{"formula": "hexagonal ScTi3", "sg": "P63/mmc", "xc": "DFT (r2SCAN)", "volumetric mass density [g cm⁻³]": 4.14, "energy relative to the most stable decomposition products [meV/atom]": 75, "cohesive energy [eV per atom]": 4.43, "DOS(EF) [per eV per atom]": 0.84}
{"formula": "YF3(101)/BiO2(111) interface", "xc": "r2SCAN+rVV10 with HSE06 band edges", "valence band offset ΔEv (positive if lower in BiO2) [eV]": -2.71, "conduction band offset ΔEc (positive if lower in BiO2) [eV]": 5.29}
{"formula": "tetragonal Sr2Pt4CuSn3", "sg": "P-4m2", "xc": "DFT (r2SCAN)", "D(EF) with spin-orbit interaction [per eV per atom]": 0.48}
{"formula": "rhombohedral ScInO3", "sg": "R-3", "case": "at T = 600 K", "xc": "DFT (r2SCAN)", "cutoff frequency for 50% of the phonon heat transport [cm-1]": 67, "cutoff frequency for 90% of the phonon heat transport [cm-1]": 197}